Crystal  Space group  System  Theory  Remark  Result  experimental value
LiYP$_4$O$_{12}$  C2/c  -  hybrid DFT (HSE06)  -  ion-clamped dielectric constant 2.54; refractive index 1.59; refractive index anisotropy (Δn) 0.021; optical reflectivity at photon energies below E$_g$ 0.053; high-frequency polarizability α$_∞$ 17.9 Å³ per formula unit  -
spinel CdCr$_2$Se$_4$  -  with r2SCAN cell and atomic positions  DFT (PBEsol)  on the structure from r²SCAN  ion-clamped dielectric constant 13.3  electronic permittivity = 9 (spinel, 79 K)
IrF3  R-3c  -  hybrid DFT (HSE06)  -  ion-clamped dielectric constant 3.58; refractive index 1.89; refractive index anisotropy (Δn) 0.060; optical reflectivity at photon energies below E$_g$ 0.095; high-frequency polarizability α$_∞$ 5.33 Å³ per formula unit  -
Ca$_2$TiO$_4$  Pnma  -  DFT (r2SCAN)  -  ion-clamped dielectric constant 3.26; ionic dielectric constant ε$_{ion}$ 5.10; refractive index 1.81; refractive index anisotropy (Δn) 0.078; optical reflectivity at photon energies below E$_g$ 0.083; high-frequency polarizability α$_∞$ 10.6 Å³ per formula unit  -
rhombohedral LaCuO$_3$  -  -  hybrid DFT (HSE06)  -  ion-clamped dielectric constant 10.3; refractive index 3.20; refractive index anisotropy (Δn) 0.090; optical reflectivity at photon energies below E$_g$ 0.275; high-frequency polarizability α$_∞$ 10.4 Å³ per formula unit  -
La$_3$NbO$_4$Se$_2$F$_2$  Pnma  -  hybrid DFT (HSE06)  -  ion-clamped dielectric constant 5.06; refractive index 2.25; refractive index anisotropy (Δn) 0.086; optical reflectivity at photon energies below E$_g$ 0.148; high-frequency polarizability α$_∞$ 28.4 Å³ per formula unit  -
BaBi2O6  P-31m  -  DFT (r2SCAN)  -  ion-clamped dielectric constant 3.97; ionic dielectric constant ε$_{ion}$ 7.47; refractive index 1.99; refractive index anisotropy (Δn) 0.289; optical reflectivity at photon energies below E$_g$ 0.110; high-frequency polarizability α$_∞$ 18.7 Å³ per formula unit  -
InCrF$_6$  R-3  -  r2SCAN+U and HSE06  -  ion-clamped dielectric constant 2.33; ionic dielectric constant ε$_{ion}$ 3.04; refractive index 1.53; refractive index anisotropy (Δn) 0.019; optical reflectivity at photon energies below E$_g$ 0.043; high-frequency polarizability α$_∞$ 7.67 Å³ per formula unit  -
Ba2Fe2OSe2F2  I4/mmm  -  r2SCAN and HSE06  -  ion-clamped dielectric constant 4.70; ionic dielectric constant ε$_{ion}$ 10.5; refractive index 2.17; refractive index anisotropy (Δn) 0.230; optical reflectivity at photon energies below E$_g$ 0.136; high-frequency polarizability α$_∞$ 22.7 Å³ per formula unit  -
Cu$_2$ZnSiSe$_2$S$_2$  Pmn2$_1$  -  DFT (r2SCAN)  -  ion-clamped dielectric constant 7.34; lowest zone-center optical phonon frequency 50 cm⁻¹; max. Gamma-point phonon frequency (incl. LO/TO splitting) 487 cm⁻¹; average polar-mode frequency ⟨ω⟩ 167 cm⁻¹  -
FeAs$_2$O$_6$  C2/m  -  r2SCAN+U and HSE06  -  ion-clamped dielectric constant 3.75; ionic dielectric constant ε$_{ion}$ 6.64; refractive index 1.94; refractive index anisotropy (Δn) 0.152; optical reflectivity at photon energies below E$_g$ 0.102; high-frequency polarizability α$_∞$ 10.5 Å³ per formula unit  -
SrCu$_2$F$_6$  C2/m  -  hybrid DFT (HSE06)  -  ion-clamped dielectric constant 2.17; refractive index 1.47; refractive index anisotropy (Δn) 0.067; optical reflectivity at photon energies below E$_g$ 0.036; high-frequency polarizability α$_∞$ 8.60 Å³ per formula unit  -